Calculated properties

formula  functional  remark  result
platinum diselenide (0001) (P3̄m1) on arsenic trisulfide (010) (P2₁/c)  r²SCAN+rVV10  this method failed a lab check: work of separation  work of separation 0.26 J m⁻²
copper(111) bonded to hafnium germanate (001) (scheelite structure)  r²SCAN+rVV10  this method failed a lab check: a work of adhesion's change between two substrates  work of separation 0.730 J m⁻²; work of adhesion W_ad (at most 2γ_metal) 0.729 J m⁻²; angle of contact 127 degrees
thorium mononitride (111) (Fm3̄m) on aluminum carbide (0001) (R3̄m)  r²SCAN+rVV10  this method failed a lab check: work of separation  work of separation 1.45 J m⁻²
titanium trialuminide (101) (I4/mmm) on cadmium sulfide (112̄0) (P6₃mc)  r²SCAN+rVV10  this method failed a lab check: work of separation  work of separation 1.64 J m⁻²
C2/m Ga2O3(100) on C2/m Ga4GeO8(001)  r²SCAN+rVV10  -  work of separation 1.51 J m⁻²; minimum interfacial distance 1.86 Å; interface dipole Δ -1.22 eV
selenium(101̄0) (P3₁21) on hafnium disulfide (0001) (P3̄m1)  r²SCAN+rVV10  -  work of separation 0.252 J m⁻²; minimum interfacial distance 3.23 Å; interface dipole Δ -0.260 eV
P4/nmm ZrSiSe(001) on Fm-3m ThP(100)  r²SCAN+rVV10  -  work of separation 1.03 J m⁻²; minimum interfacial distance 3.00 Å; V_CPD 2.06 eV
Ba₃P₄(110) (Fdd2) on cadmium tin arsenide (100) (I4̄2d)  r²SCAN+rVV10  -  work of separation 0.932 J m⁻²; minimum interfacial distance 2.41 Å; interface dipole Δ -1.66 eV
molybdenum(110) bonded to Ru-ended ruthenium monosilicide (111) (caesium chloride structure)  r²SCAN+rVV10  -  work of separation 4.39 J m⁻²; work of adhesion W_ad (at most 2γ_metal) 4.39 J m⁻²; angle of contact 72 degrees; metal–substrate distance 2.04 Å
zirconium diboride (101̄1) (P6/mmm) on scandium niobate (010) (P2/c)  r²SCAN+rVV10  this method failed a lab check: work of separation  work of separation 1.39 J m⁻²
bismuth vanadate (010) (C2/c) on gadolinium titanate (100) (Fd3̄m)  r²SCAN+rVV10  -  work of separation 1.29 J m⁻²; minimum interfacial distance 2.11 Å; interface dipole Δ 0.460 eV
P41212 TeO2(110) on R-3m Sb2Te3(0001)  r²SCAN+rVV10  -  work of separation 0.19 J m⁻²; minimum interfacial distance 3.22 Å; interface dipole Δ -0.02 eV
vanadium nitride (100) (Fm3̄m) on bismuth oxyfluoride (001) (P4/nmm)  r²SCAN+rVV10  this method failed a lab check: work of separation  work of separation 0.77 J m⁻²
LuPd(111) (Pm3̄m) on CuAl(101̄) (C2/m)  r²SCAN+rVV10  -  work of separation 3.23 J m⁻²; minimum interfacial distance 2.42 Å; V_CPD -0.605 eV
magnesium heptaboride (001) (Imma) on barium calcium tungstate (101) (I4/m)  r²SCAN+rVV10  -  work of separation 1.76 J m⁻²; minimum interfacial distance 1.41 Å; interface dipole Δ 3.33 eV
tantalum(V) nitride (001) (Cmcm) on arsenic telluride (100) (C2/m)  r²SCAN+rVV10  -  work of separation 0.66 J m⁻²; minimum interfacial distance 3.05 Å; interface dipole Δ -0.02 eV
SrMg₂N₂(101̄1) (P3̄m1) on AgYTe₂(001) (P4̄2₁m)  r²SCAN+rVV10  -  work of separation 0.65 J m⁻²; minimum interfacial distance 2.12 Å; interface dipole Δ -1.28 eV
bismuth(0001) bonded to ceria(110) (fluorite structure)  r²SCAN+rVV10  this method failed a lab check: a work of adhesion's change between two substrates  work of separation 0.45 J m⁻²; work of adhesion W_ad (at most 2γ_metal) 0.45 J m⁻²; angle of contact 64 degrees
silver(100) (Fm3̄m) on HfIr₃(100) (Pm3̄m), fit 2  r²SCAN+rVV10  -  work of separation 3.69 J m⁻²; minimum interfacial distance 2.90 Å; V_CPD -0.539 eV
alumina(100) (C2/m) on strontium nitride iodide (0001) (R3̄m)  r²SCAN+rVV10  -  work of separation 0.17 J m⁻²; minimum interfacial distance 3.45 Å; interface dipole Δ 0.23 eV
bismuth tantalate (010) (Pnna) on boron nitride (110) (F4̄3m)  r²SCAN+rVV10  -  work of separation 0.328 J m⁻²; minimum interfacial distance 2.97 Å; interface dipole Δ -0.379 eV
C2/c Bi2Se3O10(100) on P42/mmc PtS(112)  r²SCAN+rVV10  -  work of separation 0.47 J m⁻²; minimum interfacial distance 2.09 Å; interface dipole Δ 0.74 eV
I41md NbAs(103) on P-6m2 MoP(10-11)  r²SCAN+rVV10  -  work of separation 2.69 J m⁻²; minimum interfacial distance 2.47 Å; V_CPD 0.55 eV
I41/amd Mo2N(001) on R-3m Y2C(0001)  r²SCAN+rVV10  -  work of separation 2.95 J m⁻²; minimum interfacial distance 2.48 Å; V_CPD -0.31 eV
thallium(0001) bonded to yttrium orthovanadate (100) (zircon structure)  r²SCAN+rVV10  this method failed a lab check: a work of adhesion's change between two substrates  work of separation 0.47 J m⁻²; work of adhesion W_ad (at most 2γ_metal) 0.47 J m⁻²; angle of contact 90 degrees
Pnma Nb2C(201) on Fm-3m Pd(100)  r²SCAN+rVV10  -  work of separation 4.59 J m⁻²; minimum interfacial distance 2.08 Å; V_CPD -1.29 eV
silver subfluoride (011̄1) (P3̄m1) on calcium oxide (100) (Fm3̄m)  r²SCAN+rVV10  this method failed a lab check: work of separation  work of separation 0.924 J m⁻²
sodium tetrafluoroaluminate (010) (Cmcm) on hafnium oxide (110) (Fm3̄m)  r²SCAN+rVV10  -  work of separation 1.47 J m⁻²; minimum interfacial distance 2.18 Å; interface dipole Δ -1.03 eV
indium germanate (110) (C2/m) on potassium hexafluorosilicate (111) (Fm3̄m)  r²SCAN+rVV10  -  work of separation 0.346 J m⁻²; minimum interfacial distance 2.35 Å; interface dipole Δ 1.12 eV
titanium nickel tin (110) (F4̄3m) on silver aluminum selenide (101) (I4̄2d)  r²SCAN+rVV10  -  work of separation 1.66 J m⁻²; minimum interfacial distance 2.39 Å; interface dipole Δ -0.140 eV
F-43m AlAs(110) on R-3m Sr3V2O8(0001)  r²SCAN+rVV10  -  work of separation 0.751 J m⁻²; minimum interfacial distance 1.79 Å; interface dipole Δ 3.09 eV
palladium(001) bonded to gallium oxide (010) (β-gallia structure)  r²SCAN+rVV10  this method failed a lab check: a work of adhesion's change between two substrates  work of separation 1.83 J m⁻²; work of adhesion W_ad (at most 2γ_metal) 1.83 J m⁻²; angle of contact 97.4 degrees